phonons at Γ and the response to a field (r²SCAN+D4) gives HfI$_{2}$ (hafnium iodide) (P6$_{3}$/mmc, no. 194) (temperature: 600, bands: hse06, carriers: electrons, doping: 19) an ε$_{static}$ as supplied to AMSET of 10.8 and a polar phonon effective energy ħω_eff of 22 meV.